Crystal; Symmetry; Theory; Result
Ga₅MnFe₄; P4/mmm; GGA-PBEsol; "cell volume V (Z = 1) 119.9 Å³; volume per atom 11.99 Å³"
Al₄TaNb; Imma; MACE-MPA-0 (machine-learned potential); "cell volume V 386.2 Å³; number of formula units Z 4; volume per atom 16.09 Å³"
Rb2TiWN4; I-4; HSE; cell volume V (Z = 2) 298.4 Å³
GaCr₁₅; Pm3̄m; r²SCAN; "cell volume V (Z = 1) 209.4 Å³; volume per atom 13.09 Å³"
Mg₂Si; Fm3̄m; PBE+D3; cell volume V (12 atoms) 247.0 Å³
NiCuCoMn; Pmmm; PET-OMat-S (machine-learned potential); "cell volume V 46.25 Å³; number of formula units Z 1"
Sn₄Ni₃; P1̄; r²SCAN+rVV10; "cell volume V (Z = 1) 122.5 Å³; volume per atom 17.50 Å³"
SnGeSe₃S; P1; PBE+D3(BJ); "cell volume V 164.8 Å³; number of atoms in the cell 6; volume per atom 27.47 Å³"
InCa₃H; Pm3̄m; r²SCAN; "cell volume V 123.1 Å³; number of formula units Z 1"
LaI; P63/mmc; r²SCAN+rVV10; "cell volume V 135.9 Å³; number of formula units Z 2; volume per atom 33.97 Å³"
Sr2B6O11; P-1; r²SCAN+rVV10; "cell volume V 241.9 Å³; number of formula units Z 1"
Mo3NbS8; P-6m2; PBE+D3(BJ); "cell volume V (Z = 1) 210.7 Å³; volume per atom 17.56 Å³"
BiScO₃; R32; GGA-PBEsol; cell volume V (hexagonal axes, 30 atoms) 415.1 Å³
MgCsI₃; P6₃/mmc; r²SCAN+rVV10; "cell volume V 400.8 Å³; number of atoms in the cell 10"
Ga₅As₄Sb; I4̄; PET-OMat-S+D3(BJ) (machine-learned potential); "cell volume V 480.6 Å³; number of formula units Z 2"
ZrHfSe₂Te₂; P3̄m1; optB88-vdW; cell volume V (6 atoms) 171.8 Å³